Computed values

1. Cu57S8 [P4mm]: r2SCAN+rVV10 cell volume V (Z = 1) 825.5 Å³
2. triclinic BiMn(BO₃)₂ [P1̄, no. 2]: r2SCAN+U volume of the unit cell (10 atoms) 108.9 Å³
3. tetragonal Sc₃Pd₂Au [P4/mmm, no. 123]: r2SCAN+rVV10 volume of the conventional unit cell 109.0 Å³, number of atoms in the cell 6, volume per atom 18.17 Å³
4. Al4InNPAs3 [Cm]: GFN1-xTB (tight binding) unit cell volume (20 atoms) 403.9 Å³
5. monoclinic In₂GeSnO₇ [Cm, no. 8]: DFT (PBE) conventional cell volume 316.0 Å³, number of atoms in the cell 22
6. WAu3 [P63/mmc]: r2SCAN meta-GGA conventional cell volume 136.2 Å³, number of atoms in the cell 8, volume per atom 17.02 Å³
7. hexagonal Zr₆FeZn₂ [P6̄2m, no. 189]: DFT (PBE) conventional cell volume 178.0 Å³, number of atoms in the cell 9
8. tetragonal AuPd₂In₃ [P4/mmm, no. 123]: r2SCAN meta-GGA unit cell volume (6 atoms) 109.7 Å³